First-principles data

1. cubic zinc monosulfide: r²SCAN unit cell volume 156.5 Å³, number of atoms in the cell 8
2. CaEu<sub>2</sub>UN<sub>4</sub> (I4/mmm, No. 139): r²SCAN unit cell volume 251.7 Å³, number of formula units Z 2
3. TaW<sub>4</sub>Ti (Cmm2, No. 35): EAM (force field) unit cell volume 197.3 Å³, number of formula units Z 2, volume per atom 16.44 Å³
4. Ga<sub>5</sub>P<sub>2</sub>As<sub>3</sub> (Cm, No. 8): PET-OMat-S (machine-learned potential) unit cell volume 451.6 Å³, number of formula units Z 2